DFT results

## Sc2Ti2CBi2 (I4/mmm), (001) surface, 22.3 Å film
PBEsol+DMFT results
electronic heat capacity coefficient γ: 11.403 mJ/(mol K²)

## B20 MnSi (P213), +1.5% uniaxial strain along [001]
PBEsol+DMFT results
electronic heat capacity coefficient γ: 11.062 mJ/(mol K²)
experiment: unstrained MnSi (P213): Sommerfeld coefficient 36 mJ/(mol K²) (from C/T extrapolated to 0 K)

## TiIrCuGa (F-43m)
PBEsol+DMFT results
electronic heat capacity coefficient γ: 8.276 mJ/(mol K²)

## Ti-Cu-Ni-Al compound TiCuNiAl (F-43m, No. 216)
PBEsol+DMFT results
electronic heat capacity coefficient γ: 5.316 mJ/(mol K²)

## CuAu-type NbIr
PBEsol+DMFT results
electronic heat capacity coefficient γ: 4.000 mJ/(mol K²)

## Ti2FePtCo2Al2 (P-4m2, No. 115)
PBEsol+DMFT results
electronic heat capacity coefficient γ: 23.096 mJ/(mol K²)

## ZrTiSi (I4/mmm)
PBEsol+DMFT results
electronic heat capacity coefficient γ: 8.244 mJ/(mol K²)

## Sc3Co2Ga (P4/mmm)
PBEsol+DMFT results
electronic heat capacity coefficient γ: 14.580 mJ/(mol K²)

## Ta3NbB4 (tantalum niobium boride) (Pm-3m, No. 221)
PBEsol+DMFT results
electronic heat capacity coefficient γ: 3.288 mJ/(mol K²)

## RhCo3Ni2Ga6 (I4/mmm), -3% biaxial strain in the (110) plane
PBEsol+DMFT results
electronic heat capacity coefficient γ: 29.53 mJ/(mol K²)

## VRu2MoN4 (vanadium ruthenium molybdenum nitride) (P-3m1, No. 164)
PBEsol+DMFT results
electronic heat capacity coefficient γ: 19.984 mJ/(mol K²)

## Zr-Ni-Al-Ga compound Zr3Ni3Al2Ga (Amm2, No. 38)
PBEsol+DMFT results
electronic heat capacity coefficient γ: 11.727 mJ/(mol K²)

## Nb-Re compound Nb8Re (I4/mmm, No. 139), at a pressure of 12 GPa
PBEsol+DMFT results
electronic heat capacity coefficient γ: 24.345 mJ/(mol K²)

## Pt-Pd-In compound Pt3Pd2In (Fddd, No. 70), at a pressure of 7.5 GPa
PBEsol+DMFT results
electronic heat capacity coefficient γ: 8.370 mJ/(mol K²)

## Fe2CuAl3, (110) film, about 8 Å thick, with Ag for the outermost Cu
PBEsol+DMFT results
electronic heat capacity coefficient γ: 39.702 mJ/(mol K²)

## V3IrGeSi3 (R3)
PBEsol+DMFT results
electronic heat capacity coefficient γ: 16.048 mJ/(mol K²)